When wolframite-type MoMnO4 (-2.25% biaxial strain in the (001) plane) is calculated with r²SCAN+SOC, the largest atomic spin magnetic moment is 4.334 μB and the maximum magnitude of the site-projected orbital moment is 0.008 μB.
When O-site H (H_O) (site 2 of 4) in Ba2Sc2O5 (barium scandium oxide) (C2/c) (1 in 20) is calculated with PBEsol, the largest atomic spin magnetic moment is 0.038 μB.
We ran HSE06 on UPS (P4/nmm) and found that its largest atomic spin magnetic moment is 2.027 μB. In experiments on it, the ordered moment is 1.6 μB (ZrSiS type, for U).
When BaMnOsO6 (P312) (-1.5% biaxial strain in the (0001) plane) is calculated with r²SCAN-L, the largest atomic spin magnetic moment is 2.694 μB.